compound  symmetry  method  phonon contribution to the entropy (T = 50 K) [J/(mol K)]  phonon contribution to the entropy (T = 100 K) [J/(mol K)]  phonon contribution to the entropy (T = 200 K) [J/(mol K)]  phonon contribution to the entropy (T = 298 K) [J/(mol K)]  phonon contribution to the entropy (T = 600 K) [J/(mol K)]  phonon contribution to the entropy (T = 1000 K) [J/(mol K)]
orthorhombic Ti₂VO₄  Fdd2  r2SCAN+U  2.8  18.9  68.6  115.5  221.2  305.9
MgTi2VO6  R3  r2SCAN+U  3  23  89  155  303  424
orthorhombic BaSiN₂  Cmce  r2SCAN meta-GGA  8.0  24.4  54.4  79.2  135.2  182.4
MgZn2F6  P-31m  r2SCAN meta-GGA  10.8  46.8  131.4  202.5  345.6  457.2